Simulation summary

Calculations on hexagonal La2Mg6Ga3 (#189) with r²SCAN (remark: metallic, and in good metals electrons carry most of the heat) yield a bulk over shear modulus of 1.98, a longitudinal sound speed of 4.54 km/s, a transverse sound speed of 2.49 km/s, a mean sound speed of 2.78 km/s, a Debye temperature of 286 K and a minimum lattice thermal conductivity of 0.63 W/(m K). Calculations on monoclinic Nb2WTe6 (#12) with r2SCAN+rVV10 (remark: metallic, and in good metals electrons carry most of the heat) yield a bulk over shear modulus of 1.77, a longitudinal sound speed of 2.94 km/s, a transverse sound speed of 1.67 km/s, a mean sound speed of 1.85 km/s, a Debye temperature of 184 K and a minimum lattice thermal conductivity of 0.39 W/(m K). With r²SCAN, we obtain for tetragonal V2CrFe (#123) (remark: metallic, and in good metals electrons carry most of the heat) a bulk over shear modulus of 1.27, a longitudinal sound speed of 6.05 km/s, a transverse sound speed of 3.75 km/s, a mean sound speed of 4.14 km/s, a Debye temperature of 528 K and a minimum lattice thermal conductivity of 1.4 W/(m K). Calculations on monoclinic In2AlAsSe3 (#8) with r2SCAN+rVV10 yield a bulk over shear modulus of 1.85, a longitudinal sound speed of 3.63 km/s, a transverse sound speed of 2.04 km/s, a mean sound speed of 2.27 km/s, a Debye temperature of 224 K and a minimum lattice thermal conductivity of 0.47 W/(m K).